Calculated properties

Task: estimate the r2SCAN result for T2-MgAl$_{2}$C$_{2}$.
Answer: E$_{form}$ -0.3 eV per atom

Experimentally, TaB2 (P6/mmm) has a density of 12.38 g/cm³ and a cohesive energy of 502.9 kcal/mol (derived from the formation enthalpy).
Task: estimate the r2SCAN result for TaB$_{2}$ in P6$_{3}$/mmc.
Answer: density 11.52 g cm⁻³, cohesion energy 7.49 eV per atom and DOS at the Fermi level 0.07 per eV per atom